Computed values

[r2SCAN+rVV10] Bi2 Hf1 O4 S1 (P21/c): unit cell volume (32 atoms) = 485.4 Å³
[r2SCAN] Au1 Ta4 (Fmmm): unit cell volume (20 atoms) = 356.2 Å³
[r2SCAN] MgSO3·5H2O (P1): unit cell volume (20 atoms) = 173.6 Å³
[r2SCAN] As2 Fe1 Ir1 Sr1 (I-4m2): unit cell volume (10 atoms) = 199.1 Å³
[PET-OMAD-S+D3(BJ) (machine-learned potential)] Ca1 O2 Tl2 (R-3m): unit cell volume (hexagonal axes) = 265.7 Å³, number of formula units Z = 3
[r2SCAN] Co3 Ir1 Sb4 Se3 Te1 (R3): unit cell volume (hexagonal axes) = 689.3 Å³, number of atoms in the cell = 36, volume per atom = 19.15 Å³
[r2SCAN+D4] IrTeCl (P21/m): unit cell volume (Z = 4) = 289.3 Å³
[r2SCAN+rVV10] CsVO3 (Pm-3m): unit cell volume (5 atoms) = 61.75 Å³
[MS1] Au3 Na1 Te4 Ti1 (P-43m): unit cell volume = 264.9 Å³, number of atoms in the cell = 9
[PET-OMat-S (machine-learned potential)] Nb2 O8 Ti1 V1 (Pmmm): unit cell volume (12 atoms) = 139.5 Å³
[HSE06] WMoIrAl (F-43m): unit cell volume (Z = 4) = 235.1 Å³
[r2SCAN+rVV10] BaZrSe3 (R-3): unit cell volume (hexagonal axes) = 903.3 Å³, number of formula units Z = 6, volume per atom = 30.11 Å³